compound	symmetry	system	method	remark	result
MgTi4Co5	P4/mmm	-	r²SCAN	doubtful	formation energy -0.35 eV/atom
Ho2Mo3Si4	P21/c	-	r²SCAN	-	interband ε2 (3 eV) 16; interband ε2 (5 eV) 10
PtSn4	Ccce	-	r²SCAN	-	interband ε2 (0.5 eV) 99; interband ε2 (0.75 eV) 71; interband ε2 (1 eV) 56; interband ε2 (1.25 eV) 50; interband ε2 (1.5 eV) 46; interband ε2 (2 eV) 34
RuGe	C2/m	-1% uniaxial strain along [001]	PET-OMAD-S (machine-learned potential)	-	volume 14.9 Å³/atom
Al3Au8	R-3c	-	r²SCAN	-	states at the Fermi level 0.17 per eV per atom
ordered Cd0.8Zn0.2Se	R3m	-	HSE06	-	calculated least direct gap 1.57 eV
Ni2RhTa	P4/mmm	-	LDA	-	lowest optical phonon at the zone centre (negative if imaginary) 129.0 cm⁻¹
ScGdS3	Pnma	-	AM05	-	spin moment of Gd 6.88 μB
Y2Rh3Cu	R-3m	-	MACE-MPA-0 (machine-learned potential)	-	lowest optical phonon at the zone centre (negative if imaginary) 68.07 cm⁻¹
Al3ZrHf12	P4/mmm	neutral Hf vacancy defect (site 4 of 5), 32-atom supercell, referenced to the pure elements	PBEsol	-	formation energy 2.35 eV
W2ZnCuO8	P1	-	r²SCAN, with HSE06's ε∞	-	highest vibration at Γ, with the longitudinal shift 937 cm⁻¹; static birefringence 0.99
C10H18Al2N2O12	C2	-	r²SCAN+rVV10	-	electron effective mass 5.10 m_e
Ga4MnMgSe8	P-4	-	r²SCAN+rVV10 and HSE06	-	elastic constant (C16) 1.7 GPa
I4/mmm TaNi2(001) on Cm B4C(010)	-	-	r²SCAN+rVV10	-	shortest distance across 1.84 Å; interface dipole 0.68 eV
Sr3Ca3As4P2	P-62m	-	r²SCAN+rVV10	-	field gradient Vzz (P) 12.8 ×10²¹ V/m²; field gradient's asymmetry (P) 0.00
Rh3V	Pmmn	-	r²SCAN	-	absorption of a small sphere in water (400 to 700 nm) 5.7 μm²/μm³; absorption of a small sphere in water (700 to 1350 nm) 2.1 μm²/μm³
Ni4RhTa	F-43m	(111)-plane biaxial strain: +2%	HSE06	-	calculated band gap 0.00 eV
IrSrBa2	Cmcm	-	r²SCAN+rVV10	-	resistivity times mean free path along worst axis 64.1 ×10⁻¹⁶ Ω m²; spin polarisation of current 5 %
ZrAgRbCl6	P-31c	-	r²SCAN+rVV10	-	field gradient Vzz (Zr) -0.94 ×10²¹ V/m²; field gradient's asymmetry (Zr) 0.00; quadrupole coupling size (Zr) 3.98 MHz; highest NQR line (Zr) 1.19 MHz; field gradient Vzz (Cl) 5.14 ×10²¹ V/m²; field gradient's asymmetry (Cl) 0.61
WO3	P-421m	O 1s core level, reference: IrO2, in space group 136	r²SCAN	-	binding energy from the valence band top 528.43 eV; binding energy shift -1.57 eV; initial state part of the shift -2.74 eV; screening part of the shift 1.17 eV
ordered Na2Se0.5S0.5	P4/mmm	-	r²SCAN	-	electrons per atom (filled shells, Se 4p) 5.4; band centre from the valence band top (filled shells, Se 4p) -0.59 eV; electrons per atom (filled shells, S 3p) 5.4; band centre from the valence band top (filled shells, S 3p) -0.71 eV
LaRh3Sn2	P6/mmm	-	r²SCAN	-	interband ε2 (3 eV) 9.3; interband ε2 (5 eV) 8.3
GaNiCo2Sc4	R-3m	-	r²SCAN	-	absorption of a small sphere in water (400 to 700 nm) 15 μm²/μm³; absorption of a small sphere in water (700 to 1350 nm) 7.5 μm²/μm³
Zn2Ga3Al4	C2/m	-	r²SCAN	-	states at the Fermi level 0.34 per eV per atom